HfO2(111) (P21/c)/PbZrO3(100) (Pbam) by r2SCAN+rVV10 with HSE06 band edges -> E_v(HfO2) - E_v(PbZrO3) -2.29 eV, E_c(HfO2) - E_c(PbZrO3) -0.16 eV
Cmcm Sr3Sn2O7(001) on Cm ScAl3N4(010) [wurtzite (11-20)] by r2SCAN+rVV10 with HSE06 band edges -> E_v(Sr3Sn2O7) - E_v(ScAl3N4) -1.55 eV, E_c(Sr3Sn2O7) - E_c(ScAl3N4) -2.46 eV